Computed values

We ran HSE06 on anti-K2NiF4-type Sr4Sb2O and found that its calculated minimum vertical gap between the valence and conduction bands is 1.69 eV, its calculated fundamental gap including spin–orbit effects is 1.35 eV and its calculated min. direct gap (incl. SOC) is 1.49 eV.

We ran r2SCAN+rVV10 on Y2Se2S (Immm, orthorhombic) (temp. 300 K) and found that its lattice component of thermal conductivity (κl) is 8.3 W/m·K, its kL (no isotope scattering) is 8.4 W/m·K, its κL at 100 nm grain size is 5.3 W/m·K, its lattice thermal diffusivity is 5.8 mm²/s, its constant-volume heat capacity is 1.43 MJ/(m³ K) and its anharmonic linewidth/frequency (heat-capacity-weighted, %) is 1.2.